Computed values

AgInS2 [Pmn21], As substituting for S (next to 1 Ag and 3 In), 1 in 16 by r²SCAN → substitution energy E_sub 0.72 eV
CdMnBr4 [R-3m] by r2SCAN+U+rVV10 → electric field gradient (EFG) V_zz at cadmium nuclei -0.006 ×10²¹ V/m², Cd quadrupolar asymmetry parameter η_Q 0.00, electric field gradient (EFG) V_zz at manganese nuclei 0.66 ×10²¹ V/m², Mn quadrupolar asymmetry parameter η_Q 0.00, Mn quadrupolar coupling magnitude 5.29 MHz, highest-frequency Mn NQR line 1.59 MHz
AlPd2Ga [Cmcm], on the lattice of MgPd2Ga by r²SCAN → average distance from each atom to its closest neighbor 2.666 Å, Al-site bond length averaged over the 14 nearest neighbours 2.861 Å
Mo6Fe11C5 [C2/m] by r²SCAN → J_s 1.34 T, electron spin polarisation at ε_F -12 %
Cd2ZnSeTe2 [I-4m2], [001], [100] shear strain component = +1.2% by r²SCAN (remark: without LO-TO splitting) → maximum zone-center phonon frequency (no LO-TO splitting) 185 1/cm
CaAl2SiO6 [Cc], Li substituting for Ca (Li_Ca) by r2SCAN with HSE06 band edges (remark: further charges may be stable) → trap level E_t − E_v (0/-1) 2.00 eV, trap depth E_c − E_t (0/-1) 4.64 eV
C12H12Br2CuN2 [C2/c] by r2SCAN+rVV10 → convex hull distance ΔE_hull 189 meV atom⁻¹, cohesive energy 4.84 eV per atom, density ρ 2.24 g/cc
CsIn3 [I-4m2] by GW (G0W0 from HSE06) → computed energy band gap 0.31 eV
NaBi5Nb4O18 [Cm] by r²SCAN → electric field gradient (EFG) V_zz at sodium nuclei -0.51 ×10²¹ V/m², Na quadrupolar asymmetry parameter η_Q 0.32, Na quadrupolar coupling magnitude 1.28 MHz, highest-frequency Na NQR line 0.649 MHz
Zr3Al4C6 [R-3m] by r²SCAN → plasma frequency along the a axis 3.1 eV, plasma energy along the c axis 0.85 eV
TaOCl2Br [C2/m], neutral O vacancy (V_O), 30-atom cell, chemical potentials of the pure elements by r2SCAN+D3(BJ) → E_form 6.38 eV
Ca6N3HBr2 [P-3m1] by r2SCAN shifted to the HSE06 gap → static refractive index n(0) 2.12, high-frequency dielectric constant 4.50, index of refraction at 589 nm 2.22, optical anisotropy Δn in the long-wavelength limit 0.046, Δn(589 nm) 0.059, Abbe number V_d 14
RhTeS2 [C2/m] by HSE → polycrystalline shear wave velocity 1.591 km/s, elastic-constant Debye temperature T_D 195.5 K
Cu/Mo by r²SCAN → interface energy 1.018 J/m2, ideal work of separation 3.591 J/m2
CoPd3 [R-3m] by r²SCAN → electric field gradient (EFG) V_zz at cobalt nuclei 0.68 ×10²¹ V/m², Co quadrupolar asymmetry parameter η_Q 0.00, Co quadrupolar coupling magnitude 6.87 MHz, highest-frequency Co NQR line 1.47 MHz
LaNi2As2 [P4/nmm] by r²SCAN → real part of the dielectric constant at a wavelength of 633 nm 2.9, absorptive part ε_2 of the complex permittivity for 633 nm light 14
InP/a-Hf0.6Ta0.4O2.2 interface by r²SCAN (remark: a learned potential made the glass; this method failed its lab check) → density of the dielectric 7.970 g/cc, ε_∞ of the gate dielectric 3.970
Li10PbSi2O10 [C2/m] by r²SCAN → α_e 5.34, binding energy of the electron polaron 353 meV, mean longitudinal optical phonon energy 59 meV
ordered SnSe0.5S0.5 [R3m] by HSE → computed energy band gap 0.63 eV
C5H6IN3O2 [P2_12_12_1], at 2 gigapascals by r2SCAN+D3(BJ) (remark: doubtful) → reciprocal of the direction-averaged inverse hole effective mass 5.200 m_0
AgCuZnPbTe4 [I-4] by r²SCAN → density of states N(E) averaged over approximately E_F ± 0.2 eV 0.289 states/eV per atom
La6CuAu5 [Immm] by r²SCAN → unscreened Drude plasma energy 4.87 eV, unscreened plasma energy (minimum over polarisation directions) 4.70 eV, lowest plasmon frequency 10.59 eV, Q_LSP (−ε′/ε″) at 633 nm 0.23, solar absorptivity of the opaque material 38 %, daylight transmittance of a 10 nm film 33 %
Na2SmAcTe4 [P2/m] by r2SCAN+rVV10 shifted to the HSE06 gap → static refractive index n(0) 2.56, high-frequency dielectric constant 6.56, index of refraction at 589 nm 2.88, optical anisotropy Δn in the long-wavelength limit 0.132, Δn(589 nm) 0.222, E_onset (direct absorption, α = 1/μm) 2.70 eV
Sr5(PO4)3Br [P6_3/m] by r²SCAN → electron DOS effective mass 0.45 m_0, electron effective density of states (Nc) at 300 K 7.6e+18 cm^-3, energy separation to the next conduction band 0.58 eV, hole effective mass m_p* 5.1 m_0, m_h* (DOS) 7.6 m_0, effective DOS N_v (T = 300 K) 5.3e+20 cm^-3
Fr2TcF6 [Fm-3m] by r²SCAN → electron effective mass m* 32.00 m_0
La4Sc4Ge4CN [Cmmm], +2.4% uniaxial strain along [100], other dimensions held by SG4 → computed energy band gap 0.00 eV
LiMgMoN3 [Cc] by r²SCAN → shear elastic modulus 46 GPa, Young's modulus 118 GPa
AgAuTeSe3 [P21/m], electrons by HSE06 + SOC → maximum S²σ/τ at 300 K for abs(S) ≥ 100 μV/K 3.1 ×10¹⁰ W/(m K² s), maximum S²σ/τ at 600 K for abs(S) ≥ 100 μV/K 26 ×10¹⁰ W/(m K² s)
pyrochlore Sm2Ti2O7 by HSE (remark: 4f levels left out) → computed energy band gap 4.48 eV [experiment: band gap = 3.5 eV]
HgSiSe [P3m1] by GGA-PBEsol → density of states N(E) averaged over approximately E_F ± 0.2 eV 0.296 states/eV per atom, mean Fermi velocity ⟨v_F⟩ 8.122 10⁵ m/s
YMnS3 [Pnma] by r²SCAN → root-mean-square displacement of Y along one axis at 298 K 0.096 Å, root-mean-square displacement of Mn along one axis at 298 K 0.097 Å, root-mean-square displacement of S along one axis at 298 K 0.093 Å
CeBiBr6 [C2/m] by r2SCAN+rVV10 → VB1–VB2 splitting in the spin channel of the VBM 1.69 eV